Simulation summary

1. vanadium aluminum carbide MAX phase (P63/mmc): r2SCAN unit-cell volume (8 atoms) 94.61 Å³
2. cubic bismuth monotelluride (F-43m): PBE+D3(BJ) unit-cell volume (Z = 4) 363.0 Å³